DFT results

[r²SCAN] Sc3Zn9Ga2 in Immm: width of the hyperbolic region = 0.00 eV, average interband ε₂ between 800 and 2500 nm = 44
[r²SCAN] Pd3PtBi4 in Cm: width of the hyperbolic region = 0.00 eV, average interband ε₂ between 800 and 2500 nm = 53
[r²SCAN] ScNiC in P42/mmc: width of the hyperbolic region = 0.15 eV, average interband ε₂ between 800 and 2500 nm = 20
[r²SCAN] tetragonal SrNiIn6 in P4/mmm: width of the hyperbolic region = 0.00 eV, average interband ε₂ between 800 and 2500 nm = 32
[r²SCAN] monoclinic Ca3Ni2Ga4 in C2/m: width of the hyperbolic region = 0.00 eV, average interband ε₂ between 800 and 2500 nm = 37
[r²SCAN] tetragonal SrZnGa3 in I4mm: width of the hyperbolic region = 0.00 eV, average interband ε₂ between 800 and 2500 nm = 18
[r²SCAN] tetragonal Sc2Mg2AuCd3 in P-4m2: width of the hyperbolic region = 0.00 eV, average interband ε₂ between 800 and 2500 nm = 34
[r²SCAN] tetragonal NiAuAl in I4mm: width of the hyperbolic region = 0.00 eV, average interband ε₂ between 800 and 2500 nm = 20
[r²SCAN] rhombohedral BaNi6Al12 in R-3m: width of the hyperbolic region = 0.00 eV, average interband ε₂ between 800 and 2500 nm = 44
[r²SCAN] rhombohedral BaPtAg2In4 in R-3m: width of the hyperbolic region = 0.00 eV, average interband ε₂ between 800 and 2500 nm = 32
[r²SCAN] tetragonal MgPt2Cu in I4/mmm: width of the hyperbolic region = 0.00 eV, average interband ε₂ between 800 and 2500 nm = 27
[r²SCAN] orthorhombic Rh5Zn in Cmmm: width of the hyperbolic region = 0.00 eV, average interband ε₂ between 800 and 2500 nm = 100